Computed values

compound	space group	case	method	remark	formation energy with Fermi level at valence band top (charge 0) [eV]	formation energy with Fermi level at valence band top (charge -1) [eV]
rhombohedral Ba2Zr7O16	No. 148	Al_Zr, site 18f at 0.0 0.37 0.88, in the growth that favours it most	r²SCAN with HSE06 band edges	further charges may be stable	2.40	3.51